First-principles data

We ran r2SCAN on Cr4Ga (I4/m, #87) and found that its single-crystal elastic constant C16 is 22.9 GPa. We ran r²SCAN+rVV10 on Au2ZrTe3 (C2/m, #12) and found that its single-crystal elastic constant C44 is 16.2 GPa, its single-crystal elastic constant C55 is 24.4 GPa, its single-crystal elastic constant C66 is 12.2 GPa, its single-crystal elastic constant C15 is 11.0 GPa, its single-crystal elastic constant C25 is 8.9 GPa and its single-crystal elastic constant C35 is 10.0 GPa. When La6SbS5 (C2/m, #12) is calculated with r²SCAN+rVV10, the single-crystal elastic constant C11 is 133 GPa, the single-crystal elastic constant C12 is 43.4 GPa, the single-crystal elastic constant C13 is 62.3 GPa, the single-crystal elastic constant C22 is 134 GPa, the single-crystal elastic constant C23 is 62.5 GPa and the single-crystal elastic constant C33 is 114 GPa. We ran r²SCAN+U on SrFe(PO4)2 (P-1, #2) and found that its single-crystal elastic constant C44 is 35.5 GPa, its single-crystal elastic constant C55 is 40.2 GPa, its single-crystal elastic constant C66 is 19.3 GPa, its single-crystal elastic constant C14 is 10.2 GPa, its single-crystal elastic constant C15 is 15.0 GPa and its single-crystal elastic constant C16 is 6.1 GPa. When CuMg2Nb2O8 (C2/c, #15) is calculated with r2SCAN (remark: elastically unstable), the single-crystal elastic constant C11 is 221 GPa, the single-crystal elastic constant C12 is 90.2 GPa, the single-crystal elastic constant C13 is 98.4 GPa, the single-crystal elastic constant C22 is 220 GPa, the single-crystal elastic constant C23 is 102 GPa and the single-crystal elastic constant C33 is 295 GPa. When SnSe2 (I-42d, #122) is calculated with r²SCAN+rVV10, the single-crystal elastic constant C11 is 29.4 GPa, the single-crystal elastic constant C12 is 6.4 GPa, the single-crystal elastic constant C13 is 21.7 GPa, the single-crystal elastic constant C33 is 38.4 GPa, the single-crystal elastic constant C44 is 20.7 GPa and the single-crystal elastic constant C66 is 11.4 GPa. When Heusler Au2HfIn is calculated with r2SCAN, the single-crystal elastic constant C11 is 154 GPa, the single-crystal elastic constant C12 is 141 GPa and the single-crystal elastic constant C44 is 58.8 GPa. When Ba2Au2Al6Si3 (I4mm) is calculated with r2SCAN, the single-crystal elastic constant C11 is 122 GPa, the single-crystal elastic constant C12 is 47.1 GPa, the single-crystal elastic constant C13 is 63.5 GPa, the single-crystal elastic constant C33 is 12.7 GPa, the single-crystal elastic constant C44 is 61.8 GPa and the single-crystal elastic constant C66 is 44.6 GPa. We ran r2SCAN on Ag3SF (R3, #146) and found that its single-crystal elastic constant C11 is 65.5 GPa, its single-crystal elastic constant C12 is 42.0 GPa, its single-crystal elastic constant C13 is 42.2 GPa, its single-crystal elastic constant C33 is 58.3 GPa, its single-crystal elastic constant C44 is 12.2 GPa and its single-crystal elastic constant C14 is 5.0 GPa. We ran r2SCAN on SrGe2O5 (C2/c, #15) (remark: elastically unstable) and found that its single-crystal elastic constant C11 is 212 GPa, its single-crystal elastic constant C12 is 74.1 GPa, its single-crystal elastic constant C13 is 78.5 GPa, its single-crystal elastic constant C22 is 305 GPa, its single-crystal elastic constant C23 is 101 GPa and its single-crystal elastic constant C33 is 278 GPa. When Hg3AsSe4Br (P6_3mc, #186) is calculated with r²SCAN+rVV10 and r²SCAN, the single-crystal elastic constant C11 is 72.7 GPa, the single-crystal elastic constant C12 is 31.6 GPa, the single-crystal elastic constant C13 is 20.5 GPa, the single-crystal elastic constant C33 is 28.0 GPa and the single-crystal elastic constant C44 is 12.2 GPa. When Nb2W6Mo3 (C2/m, #12) is calculated with r2SCAN, the single-crystal elastic constant C11 is 418 GPa, the single-crystal elastic constant C12 is 195 GPa, the single-crystal elastic constant C13 is 206 GPa, the single-crystal elastic constant C22 is 446 GPa, the single-crystal elastic constant C23 is 199 GPa and the single-crystal elastic constant C33 is 432 GPa. When MnTaO4 (P-1, #2) is calculated with r²SCAN+U, the single-crystal elastic constant C45 is -1.1 GPa, the single-crystal elastic constant C46 is 4.3 GPa and the single-crystal elastic constant C56 is 4.2 GPa. When CoGa3 (Cmcm, #63) is calculated with r2SCAN, the single-crystal elastic constant C44 is 53.2 GPa, the single-crystal elastic constant C55 is 94.3 GPa and the single-crystal elastic constant C66 is 74.0 GPa. When ZrTi2Ni (Cmcm, #63) is calculated with r2SCAN, the single-crystal elastic constant C11 is 151 GPa, the single-crystal elastic constant C12 is 112 GPa, the single-crystal elastic constant C13 is 106 GPa, the single-crystal elastic constant C22 is 236 GPa, the single-crystal elastic constant C23 is 77.3 GPa and the single-crystal elastic constant C33 is 169 GPa. When Zn2CrSbO6 (P21/m) is calculated with r²SCAN+U, the single-crystal elastic constant C44 is 75.5 GPa, the single-crystal elastic constant C55 is 102 GPa, the single-crystal elastic constant C66 is 97.6 GPa, the single-crystal elastic constant C15 is 6.3 GPa, the single-crystal elastic constant C25 is 0.1 GPa and the single-crystal elastic constant C35 is -4.7 GPa. We ran r2SCAN on SrZnSn (P6_3/mmc, #194) and found that its single-crystal elastic constant C11 is 109 GPa, its single-crystal elastic constant C12 is 27.1 GPa, its single-crystal elastic constant C13 is 17.9 GPa, its single-crystal elastic constant C33 is 62.0 GPa and its single-crystal elastic constant C44 is 23.4 GPa. When CsScGeCl6 (P312, #149) is calculated with r²SCAN+rVV10, the single-crystal elastic constant C11 is 28.6 GPa, the single-crystal elastic constant C12 is 21.8 GPa, the single-crystal elastic constant C13 is 13.4 GPa, the single-crystal elastic constant C33 is 18.0 GPa, the single-crystal elastic constant C44 is 7.6 GPa and the single-crystal elastic constant C15 is 4.1 GPa. We ran r2SCAN on La2In3Ge2 (C2/m, #12) and found that its single-crystal elastic constant C46 is -0.2 GPa. When Sr3Ga2Si4 (C2/m, #12) is calculated with r2SCAN, the single-crystal elastic constant C44 is 38.1 GPa, the single-crystal elastic constant C55 is 34.3 GPa, the single-crystal elastic constant C66 is 48.8 GPa, the single-crystal elastic constant C15 is 2.4 GPa, the single-crystal elastic constant C25 is -5.9 GPa and the single-crystal elastic constant C35 is -8.2 GPa. We ran r²SCAN+rVV10 on Zn4(P2S6)3 (C2/m, #12) and found that its single-crystal elastic constant C46 is -1.7 GPa. When Sc2O2S (P6_3/mmc, #194) is calculated with r2SCAN, the single-crystal elastic constant C11 is 241 GPa, the single-crystal elastic constant C12 is 114 GPa, the single-crystal elastic constant C13 is 96.2 GPa, the single-crystal elastic constant C33 is 260 GPa and the single-crystal elastic constant C44 is 85.0 GPa. When C8H17BrN2 (P2_1, #4) is calculated with r²SCAN+rVV10, the single-crystal elastic constant C11 is 20.6 GPa, the single-crystal elastic constant C12 is 10.5 GPa, the single-crystal elastic constant C13 is 9.8 GPa, the single-crystal elastic constant C22 is 20.1 GPa, the single-crystal elastic constant C23 is 11.7 GPa and the single-crystal elastic constant C33 is 15.0 GPa. When Sr6Y2Al4O15 (C2, #5) is calculated with r2SCAN, the single-crystal elastic constant C11 is 172 GPa, the single-crystal elastic constant C12 is 50.2 GPa, the single-crystal elastic constant C13 is 81.0 GPa, the single-crystal elastic constant C22 is 172 GPa, the single-crystal elastic constant C23 is 63.3 GPa and the single-crystal elastic constant C33 is 211 GPa.